Crystal  Space group  Method  Mean electron mass [m_e]
BrOY  P4/nmm, #129  HSE06+D3  0.67